With PBE, we obtain for reidite (ZrSiO4) (space group I41/a) a cell volume V of 243.2 Å³ and a number of atoms in the cell of 24. With PBE, we obtain for PdNbSi (space group Pnma, #62) a cell volume V of 183.5 Å³ and a number of atoms in the cell of 12. With PBEsol, we obtain for Li2Cu2In8AsP3S8 (space group Pm) a cell volume V of 551.1 Å³ and a number of atoms in the cell of 24. With HSE06, we obtain for La5LuYSc3Al5SiO23N (space group C2) a cell volume V (Z = 4) of 2037 Å³. Calculations on Li4RhAg3 (space group R-3m) with r2SCAN yield a cell volume V (hexagonal axes, Z = 3) of 341.2 Å³. With r2SCAN+U, we obtain for FrCuVF6 (space group Imma) a cell volume V of 569.2 Å³, a number of atoms in the cell of 36 and a volume per atom of 15.81 Å³. With LDA, we obtain for Naples yellow (Pb2Sb2O7) (space group C2/m, #12) a cell volume V of 391.7 Å³, a number of formula units Z of 2 and a volume per atom of 17.80 Å³. Calculations on Be2CuNi2Co2 (space group I4/mmm, #139) with r2SCAN yield a cell volume V of 137.2 Å³, a number of atoms in the cell of 14 and a volume per atom of 9.800 Å³. With PBE+D3, we obtain for 21R-SiC (space group R3m) a cell volume V (hexagonal axes) of 442.4 Å³, a number of atoms in the cell of 42 and a volume per atom of 10.53 Å³. With PBEsol, we obtain for Ge3Si (space group P21/m, #11) a cell volume V of 176.0 Å³ and a number of formula units Z of 2. With MACE-MPA-0 (machine-learned potential), we obtain for PdCu2Mg6 (space group P-3m1, #164) a cell volume V of 160.7 Å³ and a number of formula units Z of 1. Calculations on Co2SiGe (space group P21, #4) with PBE yield a cell volume V (8 atoms) of 93.22 Å³. With SevenNet-0 (machine-learned potential), we obtain for Al3Ga3N5P (space group Pmm2, #25) a cell volume V (Z = 1) of 150.9 Å³. Calculations on VMnO3-II with r2SCAN+U yield a cell volume V (20 atoms) of 200.0 Å³. Calculations on Ti5VC6 (space group C2/m, #12) with PET-MAD-S 1.6 (machine-learned potential) yield a cell volume V (24 atoms) of 240.8 Å³. Calculations on ZnCd2Se3 (space group Imm2, #44) with r2SCAN yield a cell volume V (12 atoms) of 319.7 Å³.